Simulation summary

1. RbPO3 [P21/c]: DFT-r2SCAN hole polaron level depth (ε_pol − E_VBM) 2.72 eV, energy gain upon hole self-trapping 1.195 eV
2. alpha-LiAlH4 [P21/c]: DFT-r2SCAN hole polaron level depth (ε_pol − E_VBM) 2.91 eV, energy gain upon hole self-trapping 0.857 eV